DFT results

formula	space group	system	functional	remark	result
MgHf2Pt4Zn	R-3m	-1.2% uniaxial strain along [0001]	rev-vdW-DF2	-	DOS within ~0.2 eV of E_F 0.487 states/eV per atom
KNaGe2H6	Pm	-	PBEsol+D3(BJ)	-	effective mass of electrons 0.37 m₀
orthorhombic Tl₂MnF₅·H₂O	Cmcm, #63	-	r2SCAN+U+rVV10 shifted to the HSE06 gap	-	direct optical absorption onset E_onset at 1 μm⁻¹ 3.93 eV; calculated absorption onset relative to the band gap 0.55 eV; direct optical absorption onset E_onset at 10 μm⁻¹ 5.99 eV; direct contribution to the absorption coefficient at 589 nm 0.00 per μm; maximum theoretical PV efficiency for a 0.5-micrometer-thick absorber (direct absorption only) 0.2 %
tetragonal silver indium sulfide (AgInS₂)	P-4m2, #115	-	HSE	-	formation energy from the elements -0.5 eV atom⁻¹
Ta2Rh3Zn	P-3m1	-	r²SCAN	-	real permittivity ε′ at 633 nm 3.7; Im(ε) at 633 nm 19
monoclinic Ga₄Cu₃Se₈	C2, #5	-	r2SCAN+rVV10	-	G 26 GPa; elastic modulus 67 GPa
monoclinic Ga₄Zn₂Ca₃	C2/m, #12	-	r²SCAN	-	Fermi-level density of states 0.32 per eV per atom
cubic sodium thioarsenite (Na₃AsS₃)	P2₁3, #198	point defect Va_S	r2SCAN with HSE06 band edges	-	zero-phonon transition energy for hole capture by the q = 0 defect 1.76 eV; Franck–Condon shift for hole capture at charge 0 0.76 eV; mean phonon energy ħω for hole capture at q = 0 31 meV; lower limit on the Huang–Rhys factor for hole capture by a center of charge 0 24.5; classical activation energy for non-radiative capture of a hole by the defect with charge 0 0.33 eV; E_em (radiative h⁺ capture, initial charge 0) 1.01 eV
cubic ZrMg₆O₈	Fm-3m, #225	point defect Se_O (5-fold site), 1 of 32 replaced	rMS-RPBEl	doubtful: it includes the strain energy of another functional's geometry	substitutional energy 4.5 eV
orthorhombic Ti₄CP₂	Pbam, #55	-	r²SCAN	-	stiffness coefficient c44 85.0 GPa; stiffness coefficient c55 116 GPa; stiffness coefficient c66 105 GPa
monoclinic KHS₃	P2₁, #4	-	r2SCAN+rVV10	-	G 8 GPa; elastic modulus 21 GPa
L12 Cu₃Pd	Pm-3m, #221	under 4.5 GPa	r²SCAN	-	softest optical mode frequency at q = 0 (negative if unstable) 155.3 1/cm
monoclinic Y₅Si₄	P2₁/c, #14	-	r²SCAN	-	Fermi-level density of states 0.44 per eV per atom
gold (100)/cobalt(II) fluoride (110)	-	-	r2SCAN+rVV10	-	shortest film–substrate distance 2.47 Å; potential step due to the interface dipole -0.525 eV
orthorhombic Mg₃CaO₄	Pmmm, #47	-	r2SCAN shifted to the HSE06 gap	-	direct optical absorption onset E_onset at 1 μm⁻¹ 5.78 eV; calculated absorption onset relative to the band gap 0.03 eV; direct optical absorption onset E_onset at 10 μm⁻¹ 6.66 eV; direct contribution to the absorption coefficient at 589 nm 0.00 per μm; maximum theoretical PV efficiency for a 0.5-micrometer-thick absorber (direct absorption only) 0.0 %
trigonal tin(II) iodide (SnI₂)	P3m1, #156	-	LDA	without LO-TO splitting	highest Γ-point phonon frequency 156 1/cm